With DD-r2SCANH with spin-orbit coupling, we obtain for ordered AuBr<sub>0.25</sub>Cl<sub>0.75</sub> (space group Pmm2, No. 25) a calculated bandgap of 3.2 eV.
With GGA-PBEsol, we obtain for K3AgBr4 (space group Pm-3m) an electron effective mass m* of 0.29 m_0.
Calculations on MoFeBe (space group Cmcm, No. 63) with r²SCAN yield a volume of 12 Å³ per atom.
Calculations on Eu3Rh3Sb4 (space group I-43d) with PBE+U yield a largest on-site spin moment of 6.710 μ_B.
With r2SCAN+D4, we obtain for ScSI (space group Pmmn, No. 59) a theoretical density of 3.77 g cm⁻³.
With an optimally tuned hybrid with spin-orbit coupling, we obtain for Rb2TiO3 (space group Cmce) a calculated bandgap of 6.9 eV.
With rSCAN, we obtain for cubic Rb<sub>2</sub>Se an electron effective mass m* of 0.33 m_0.
With r²SCAN, we obtain for ThPaTc<sub>2</sub> (space group Fm-3m, No. 225) a net magnetic moment μ of 0.0 μB per atom.